{"formula": "orthorhombic Mn₂LaBa₃O₈", "sg": "Amm2", "xc": "r2SCAN+U", "volume [Å³/atom]": 14.6}
{"formula": "CaLaMg4Pt2", "sg": "Amm2", "xc": "DFT (r2SCAN)", "bulk modulus [GPa]": 58}
{"formula": "monoclinic Zn₅MgS₂Se₄", "sg": "Cm", "xc": "DFT (PBEsol)", "bulk modulus [GPa]": 65}
{"formula": "trigonal Cd₂PbSeTe₂", "sg": "P3m1", "case": "under 0.5 GPa pressure", "xc": "SCAN+rVV10", "remark": "doubtful", "mean electron effective mass [m_e]": 0.20}
{"formula": "tetragonal Ag₂Cs₂Cl₅", "sg": "P4/mmm", "xc": "r2SCAN+rVV10", "formation energy [eV/atom]": -1.44}
{"formula": "delta-GeS₂", "case": "antisite S on the Ge sublattice", "xc": "r2SCAN+rVV10 with HSE06 band edges", "transition level above valence band (+2/+1) [eV]": 0.33, "transition level below conduction band (+2/+1) [eV]": 3.02, "transition level above valence band (+1/0) [eV]": 1.01, "transition level below conduction band (+1/0) [eV]": 2.35, "transition level above valence band (0/-1) [eV]": 1.93, "transition level below conduction band (0/-1) [eV]": 1.43}
{"formula": "monoclinic BiBO₃", "sg": "P2/c", "xc": "DFT (r2SCAN)", "electrons per atom (filled shells, O 2p)": 5.0, "band centre from the valence band top (filled shells, O 2p) [eV]": -3.88}
{"formula": "monoclinic AgPO₄", "sg": "C2/c", "xc": "DFT (r2SCAN)", "mean electron effective mass [m_e]": 3.90}
{"formula": "CeIrCoSi2", "sg": "I-4m2", "xc": "MACE-MPA-0 (machine-learned potential)", "remark": "without LO-TO splitting", "highest zone-center phonon frequency [cm-1]": 382}
{"formula": "HgIn2S4", "sg": "Fd-3m", "xc": "DFT (PBEsol)", "lattice constant a [Å]": 10.873, "expt.": "a = 10.83 Å (spinel)"}
{"formula": "tetragonal Al₄Au₃CuCa₂", "sg": "P-4m2", "xc": "DFT (r2SCAN)", "formation energy [eV/atom]": -0.60}
{"formula": "orthorhombic ThCuTlSe₃", "sg": "Cmcm", "case": "Se self-interstitial", "xc": "r2SCAN+rVV10 with HSE06 band edges", "remark": "further charges may be stable", "zero phonon line (hole capture at charge -2) [eV]": 1.58, "relaxation energy (hole capture at charge -2) [eV]": 0.70, "emission peak if radiative (hole capture at charge -2) [eV]": 0.89, "emission width at 300 K (hole capture at charge -2) [eV]": 0.45}
{"formula": "Ag2GeTe3", "sg": "Cmc21", "xc": "r2SCAN+rVV10", "isochoric specific heat at 298 K [J/(g K)]": 0.216}
{"formula": "melt-quenched amorphous Fe₆₀Ni₂₁Zr₁₉", "xc": "DFT (r2SCAN)", "remark": "a learned potential made the glass", "harmonic heat capacity (100 K) [J/(g K)]": 0.235, "harmonic heat capacity (150 K) [J/(g K)]": 0.306, "harmonic heat capacity (200 K) [J/(g K)]": 0.340, "harmonic heat capacity (250 K) [J/(g K)]": 0.358, "harmonic heat capacity (300 K) [J/(g K)]": 0.369, "harmonic heat capacity (400 K) [J/(g K)]": 0.380}
{"formula": "cubic Ga₂V₄C", "sg": "Fd-3m", "xc": "DFT (r2SCAN)", "density [g/cm³]": 6.86, "energy above competing phases [meV/atom]": 94, "cohesive energy [eV/atom]": 4.92, "states at Fermi level [per eV per atom]": 0.30}
{"formula": "Ca2MgMn2O8·2H2O", "sg": "P-1", "xc": "r2SCAN+U", "Curie Weiss temperature [K]": 0.057}
{"formula": "BiSb7Te12", "sg": "C2/m", "case": "Sn on Sb's site, site 8j at 0.15 0.38 0.19", "xc": "DD-RSH-CAM", "transition level above valence band (0/-1) [eV]": 0.00, "transition level below conduction band (0/-1) [eV]": 0.33}
{"formula": "tetragonal AgAuHf", "sg": "I4mm", "case": "neutral C in an interstitial position, 27-atom supercell", "xc": "hybrid DFT (HSE06)", "density of states within about 0.4 eV of the Fermi level [states/eV per atom]": 0.320}
{"formula": "monoclinic OsY₂LiO₆", "sg": "P2₁/c", "xc": "DFT (r2SCAN)", "electron mass (at 25° from [101]) [m_e]": 3.0, "electron mass (along b) [m_e]": 5.0, "electron mass (at 10° from [10−1]) [m_e]": 7.1}
{"formula": "tetragonal InAgY₄", "sg": "P4/mmm", "xc": "DFT (r2SCAN)", "nearest neighbours (Y–Ag) [Å]": 3.15, "nearest neighbours (Y–In) [Å]": 3.26}
{"formula": "TaPt5Cu2", "sg": "I4/mmm", "xc": "DFT (r2SCAN)", "bulk modulus [GPa]": 240}
{"formula": "AlAs(110) [F-43m]/AlGaAs₂(100) [P-4m2] [zincblende (110)] interface", "xc": "r2SCAN+rVV10 with dielectric-dependent hybrid r2SCAN band edges", "remark": "not checked against measurements", "valence offset (film less substrate) [eV]": -0.33, "conduction offset (film less substrate) [eV]": 0.05}
{"formula": "tetragonal Zr₂Hf₆C", "sg": "I4/mmm", "xc": "DFT (r2SCAN)", "net magnetic moment [μB/atom]": 0.00}
{"formula": "β-SrCN₂", "sg": "R-3m", "case": "n-type carriers", "xc": "HSE06+SOC", "Seebeck coefficient at 300 K (doping 1e+18 per cm³) [μV/K]": -425, "Seebeck coefficient at 300 K (doping 1e+19 per cm³) [μV/K]": -232, "Seebeck coefficient at 300 K (doping 1e+20 per cm³) [μV/K]": -79}
{"formula": "orthorhombic Zn₂BaSb₂", "sg": "Pnma", "case": "holes in the valence band", "xc": "HSE06+SOC", "highest power factor over relaxation time (300 K) [×10¹⁰ W/(m K² s)]": 3.2, "highest power factor over relaxation time (600 K) [×10¹⁰ W/(m K² s)]": 10, "highest power factor over relaxation time (900 K) [×10¹⁰ W/(m K² s)]": 19}
{"formula": "monoclinic Fe₅Y₂Li₃Te₁₀", "sg": "C2/m", "xc": "DFT (r2SCAN)", "remark": "the magnetic order is undecided", "largest atomic moment [μB]": 3.50, "magnetisation [T]": 0.00, "size of the spin polarisation at Fermi level [%]": 0.00, "lead of parallel spins over the best other order [meV per magnetic atom]": -52}
{"formula": "Sn3S2Se4", "sg": "P-3m1", "xc": "DFT (LDA)", "lowest optical phonon at the zone centre (negative if imaginary) [cm⁻¹]": 20.50}
{"formula": "monoclinic LaCN₂F", "sg": "P2₁/m", "xc": "DFT (r2SCAN)", "electron Frohlich coupling": 3.61, "electron polaron binding [meV]": 190, "electron polaron mass [m_e]": 3.2, "hole Frohlich coupling": 3.39, "hole polaron binding [meV]": 175, "hole polaron mass [m_e]": 2.4}
{"formula": "orthorhombic B₄P₃N", "sg": "Imm2", "case": "(010)-plane biaxial strain: +3%, cell clamped out of plane", "xc": "GFN1-xTB (tight binding)", "lowest optical phonon at the zone centre (negative if imaginary) [cm⁻¹]": -158.3}
{"formula": "N-terminated diamond(100)/Ru₂Si interface", "xc": "DFT (r2SCAN)", "interface energy [J/m²]": 3.42}
{"formula": "cubic IrVSi", "sg": "F-43m", "xc": "DFT (r2SCAN)", "volume [Å³/atom]": 15.5}
{"formula": "monoclinic TlNaCs₂Cl₄", "sg": "P2/m", "xc": "r2SCAN+rVV10", "field gradient Vzz (Na) [×10²¹ V/m²]": 0.36, "field gradient's asymmetry (Na)": 0.35, "quadrupole coupling size (Na) [MHz]": 0.915, "highest NQR line (Na) [MHz]": 0.467, "field gradient Vzz (Tl) [×10²¹ V/m²]": 5.41, "field gradient's asymmetry (Tl)": 0.78}